Computed values

Within LC-ωPBE, MgBiAsO4 [Cm] (remark: doubtful: it includes the strain energy of another functional's geometry) is found to have an energy of mixing from MgBi2O4 and MgAs2O4 in the C2/m structure of 45.53 meV/atom.